DFT results

ZrNBr on Sb2Te2Se
functional: HSE06 with r2SCAN's spin-orbit shift
calculated energy gap of Sb2Te2Se: 0.762 eV
calculated energy gap of ZrNBr: 2.58 eV